## Li₄SiB₂ (space group P6̄m2)
DFT-r2SCAN results
density: 1.32 g/cm³
energy above competing phases: 171 meV/atom
cohesive energy: 3.44 eV/atom
states at Fermi level: 0.22 per eV per atom

## Sc₂WTe₅ (space group P1̄)
r²SCAN+rVV10 results
density: 6.61 g/cm³
energy above competing phases: 41 meV/atom
cohesive energy: 4.57 eV/atom
states at Fermi level: 0.19 per eV per atom

## a-(HfO₂)₀.₄₅₄(La₂O₃)₀.₂₂₇(TiO₂)₀.₃₁₉
r²SCAN+rVV10 results
remark: a learned potential made the glass
density: 6.837 g/cm³
Young's modulus: 109.423 GPa
mean coordination of the cations: 6.507
mean bond length: 2.247 Å
formation energy: -3.668 eV/atom

## Y3NiRh2 (space group P-3m1)
DFT-r2SCAN results
density: 7.44 g/cm³
energy above competing phases: 25 meV/atom
cohesive energy: 5.33 eV/atom
states at Fermi level: 0.59 per eV per atom

## defect chalcopyrite ZnIn₂Se₄
DFT-r2SCAN results
density: 5.28 g/cm³
energy above competing phases: -20 meV/atom
cohesive energy: 3.10 eV/atom
measured: density 5.36 g/cm³ (direct experimental density, not x-ray)

## Nd₂Ni₂Rh (space group Cmce)
DFT-r2SCAN results
density: 8.86 g/cm³
energy above competing phases: 17 meV/atom
states at Fermi level: 0.58 per eV per atom

## Ca₂SiSe₄ (space group P2₁/m)
DFT-HSE06 results
density: 3.910 g/cm³
mean distance to the nearest neighbour: 2.461 Å
lattice constant a: 6.771 Å
lattice constant b: 6.946 Å
lattice constant c: 8.024 Å
β of the conventional cell: 107.3 °

## Au₂AgGa (space group P4̄m2)
DFT-r2SCAN results
density: 13.28 g/cm³
energy above competing phases: 34 meV/atom
cohesive energy: 3.25 eV/atom
states at Fermi level: 0.26 per eV per atom

## chalcopyrite In₀.₅Ga₀.₅As
DFT-r2SCAN results
density: 5.45 g/cm³
energy above competing phases: 9 meV/atom
cohesive energy: 3.15 eV/atom

## a-Ge₄₈Te₁₅Se₃₇ (at.%)
r²SCAN+rVV10 results
remark: a learned potential made the glass
density: 5.020 g/cm³
Young's modulus: 29.320 GPa
mean coordination: 3.000
mean bond length: 2.560 Å
formation energy: -0.072 eV/atom

## NaLaSn₂(P₂S₆)₂ (space group P1)
DFT-r2SCAN results
density: 3.23 g/cm³
energy above competing phases: 5 meV/atom
cohesive energy: 3.80 eV/atom

## TlGeF₃ (space group P1)
r²SCAN+rVV10 results
density: 5.75 g/cm³
energy above competing phases: 111 meV/atom
cohesive energy: 3.95 eV/atom

## WGeSi (space group P4/nmm)
DFT-PBEsol results
density: 10.61 g/cm³
energy above competing phases: -10 meV/atom
states at Fermi level: 0.12 per eV per atom

## Sc₄NiAg₃ (space group P4/mmm)
DFT-r2SCAN results
density: 6.21 g/cm³
energy above competing phases: 11 meV/atom
cohesive energy: 3.98 eV/atom
states at Fermi level: 0.72 per eV per atom

## a-Sb₄₇S₅₃ (at.%)
r²SCAN+rVV10 results
remark: a learned potential made the glass
density: 4.327 g/cm³
Young's modulus: 20.530 GPa
mean coordination: 2.547
mean bond length: 2.548 Å
formation energy: -0.156 eV/atom

## Zr₃C₂H (space group P3̄m1)
DFT-r2SCAN results
density: 6.37 g/cm³
energy above competing phases: 79 meV/atom
cohesive energy: 6.62 eV/atom
states at Fermi level: 0.38 per eV per atom

## SrLa₂ZnO₅ (space group Pna2₁)
DFT-r2SCAN results
density: 6.22 g/cm³
energy above competing phases: 35 meV/atom
cohesive energy: 5.86 eV/atom

## BaSr₂AlO₄F (space group I4/mcm)
DFT-r2SCAN results
density: 5.26 g/cm³
energy above competing phases: -11 meV/atom
cohesive energy: 5.75 eV/atom

## Pr₄Cu₂Te₃ (space group C2/m)
DFT-r2SCAN results
density: 6.87 g/cm³
states at Fermi level: 0.54 per eV per atom

## Be₂Zn₂TeS₃ (space group Cm)
DFT-PBEsol results
density: 4.176 g/cm³
mean distance to the nearest neighbour: 2.182 Å
lattice constant a: 12.38 Å
lattice constant b: 3.752 Å
lattice constant c: 6.482 Å
β of the conventional cell: 100.2 °

## Zr₃TiN₅ (space group Cm)
DFT-r2SCAN results
density: 5.76 g/cm³
energy above competing phases: 47 meV/atom
cohesive energy: 6.87 eV/atom
states at Fermi level: 0.25 per eV per atom

## amorphous Si88Al7Ca5 oxynitride with 51% N
r²SCAN+rVV10 results
remark: a learned potential made the glass
density: 2.822 g/cm³
Young's modulus: 160.623 GPa
mean coordination of the cations: 4.105
mean bond length: 1.766 Å
formation energy: -1.951 eV/atom

## Ca₃Sb₂ (space group Pnma)
DFT-r2SCAN results
density: 3.74 g/cm³
energy above competing phases: -1 meV/atom
cohesive energy: 3.49 eV/atom

## SrAu₃Ga₄ (space group P4/mmm)
DFT-r2SCAN results
density: 9.62 g/cm³
energy above competing phases: 2 meV/atom
cohesive energy: 3.41 eV/atom
states at Fermi level: 0.34 per eV per atom